r2SCAN, quasi-harmonic to first order predicts that Al2GdIr (space group Cmcm) has an average linear CTE at 300 K (r2SCAN) of 8.31 ppm/°C, an average linear thermal expansion coefficient from 300 to 1000 K calculated with r2SCAN of 8.8 ppm/°C, a r2SCAN Grüneisen parameter γ at 300 K of 1.15 and a r2SCAN thermal pressure coefficient at 300 K of 2.31 MPa/K.